PW91 gives cubic titanium monosulfide (No. 216) (remark: another spin order may be lower) a total spin moment of 0.89 μB per formula unit.